DFT-HSE06 predicts that a chlorine interstitial defect (Cl(i)) in glassy indium-gallium-zinc-oxygen (14.3 at.% In, 14.3 at.% Ga, 14.3 at.% Zn and 57.1 at.% O) (avg. over sites) (remark: this method failed its lab check; a learned potential made the glass) has an effective electron–electron correlation energy U (charge state 0) of -0.68 eV.